Crystal  Functional  Remark  Result
junction between InₓGa₁₋ₓP (x = 0.8125) and In₀.₇₅Al₀.₂₅As₀.₀₆₂₅P₀.₉₃₇₅, strained to InP (110)  HSE06 with spin–orbit coupling  -  electron barrier from the first layer into the second 0.249 eV; hole barrier from the first layer into the second 0.073 eV; calculated first layer's gap 1.310 eV; calculated second layer's gap 1.632 eV
junction between AlₓGa₁₋ₓN (x = 0.1875) and InₓGa₁₋ₓN (x = 0.125), strained to GaN (0001)  HSE06 with spin–orbit coupling  -  electron barrier from the first layer into the second -0.547 eV; calculated first layer's gap 3.572 eV; calculated second layer's gap 2.746 eV
junction between AlₓGa₁₋ₓSb (x = 0.5) and AlSb, strained to GaSb (001)  HSE06 with spin–orbit coupling  -  electron barrier from the first layer into the second 0.044 eV; hole barrier from the first layer into the second 0.228 eV; calculated first layer's gap 1.184 eV; calculated second layer's gap 1.456 eV
junction between KTaO₃ and Sr₀.₅Pb₀.₅Zr₀.₂₅Ti₀.₇₅O₃, strained to KTaO₃ (001)  a dielectric-dependent hybrid with spin–orbit coupling  this method failed a lab check: barrier for electrons  electron barrier from the first layer into the second -0.038 eV